La2YPdPt2Sn3 in Amm2 by r2SCAN => position of the reflectivity dip 410 nm, reflectivity at the bottom of the spectral dip 45 %